Simulation summary

tetragonal perovskite CsSrCl3 by self-consistent phonons (a learned potential corrected by PBEsol, on DFT's structure as the potential relaxed it when warm) => temperature from which it is stable by SCPH in a potential corrected to PBEsol 870 K, static frequency of the softest mode that doubles the cell at 300 K by SCPH in a potential corrected to PBEsol -13 cm⁻¹, static frequency of the lowest optical mode at Γ at 300 K by SCPH in a potential corrected to PBEsol 20 cm⁻¹, static frequency of the lowest optical mode at Γ, if it's polar, at 300 K by SCPH in a potential corrected to PBEsol 20 cm⁻¹, lowest static frequency in the superlattice at 300 K by SCPH in a potential corrected to PBEsol -13 cm⁻¹, volume at 300 K by SCPH in a potential corrected to PBEsol 35.33 Å³ per atom